Computed values

layered LiRhO2 (R-3m)
functional: PBEsol
cell volume per atom: 9 Å3/atom

Ba4Ta3O8N2 (I4/mmm)
functional: r2SCAN
net spin moment: 0.0 μB/atom

LaSiGeTaO8 (I-4m2)
functional: PBEsol
calculated energy band gap: 3.1 eV

BaEr2CoO5 (Immm)
functional: PBE
formation energy: -2.7 eV per atom

BePdS2 (P42/mmc)
functional: HSE06
calculated direct band gap: 2.21 eV

C in Ga32In4N36
functional: HSE06 momentum matrix elements and transition energies
radiative capture coefficient for electrons: 0.615 10⁻¹³ cm³/s

Cu2Pt3O8 (C2/m)
functional: r2SCAN
cell volume per atom: 11 Å3/atom

cubic Laves phase SrIr2
functional: PET-OMAD-S (machine-learned potential)
cell volume per atom: 19 Å3/atom

Ta3W3Al2 (R32)
functional: PBEsol
lowest optical phonon frequency at Γ (imaginary shown as negative): 70.17 1/cm

scheelite calcium tungstate, (001) face, 5.8 Å thick film
functional: HSE06@PBE
surface ionisation energy: 8.8 eV

Sm7Hg6Si2 (I4/mmm)
functional: r2SCAN
remark: 4f moments left out; the magnetic order is undecided
maximum local magnetic moment: 0.19 μ_B
net magnetization: 0.04 T
unsigned degree of spin polarisation at E_F: 14 %
FM stabilisation energy against the most favourable competing order: -1 meV per magnetic atom

Cs5Pd2Pb10 (Amm2), spin polarization neglected
functional: r2SCAN+rVV10
D_calc: 7.40 g/cm^3
cohesive energy per atom: 2.85 eV per atom
total DOS at the Fermi energy: 0.421 per eV per atom

CaMn2P2 (P-3m1)
functional: r2SCAN
calculated direct band gap: 1.07 eV

NaSrBiF6 (P3)
functional: HSE06
formation energy: -3.1 eV per atom

Mn2F5 (P21)
functional: r2SCAN+U+rVV10
net spin moment: 1.3 μB/atom

zinc titanium nitride (P3m1), (11-20) face
functional: HSE06, with the vacuum from r2SCAN+rVV10
HSE06 depth of the valence band maximum below the vacuum level: 4.92 eV
E_vac − E_CBM (HSE06, most stable face): 2.73 eV

WMoSe4, sheet
functional: r2SCAN
ionisation energy: 5.4 eV

ordered SrHf0.5Ti0.5O3 (Fm-3m)
functional: MACE-MPA-0 (machine-learned potential)
formation energy: -3.4 eV per atom

TiAgAl2 (I-4m2)
functional: PBEsol
lowest optical phonon frequency at Γ (imaginary shown as negative): 156.4 1/cm
ρ_ph(300 K) in the ab plane: 33.68 micro-ohm cm
300 K lattice-scattering resistivity along c: 22.75 micro-ohm cm
electron-phonon coupling parameter: 0.504
electron MFP at room temperature: 3.927 nm

NbSeCl (P-3m1), temperature: 300
functional: Boltzmann equation in r2SCAN+rVV10
directionally averaged lattice thermal conductivity κ_L at room temperature from the r2SCAN phonon BTE: 28.18 W/m-K
lowest principal lattice thermal conductivity at room temperature from the phonon Boltzmann equation with r2SCAN force constants: 1.59 W/m-K
κ_L,max/κ_L,min at room temperature (r2SCAN, BTE): 26.11
average phonon linewidth-to-frequency ratio at room temperature from the Boltzmann transport equation with r2SCAN: 0.3 %
r2SCAN BTE coherent share of κ_lat at room temperature: 0.0 %

titanium orthosilicate (I-4m2)
functional: PET-OMat-S (machine-learned potential)
remark: without LO-TO splitting
highest optical phonon frequency at Γ: 774 1/cm

ScMo3B4 (Pmm2)
functional: linear response in r2SCAN
total EPC strength: 0.33

strontium chloride (Pnnm)
functional: PBEsol
B_0: 11 GPa
measured: SrCl2 (fluorite, Fm-3m): bulk modulus = 36.81 GPa (single crystal, 298 K, adiabatic, Hill average from single-crystal elastic constants, Brillouin scattering)

BaRhSi (P4/nmm)
functional: r2SCAN+rVV10
cell volume per atom: 28 Å3/atom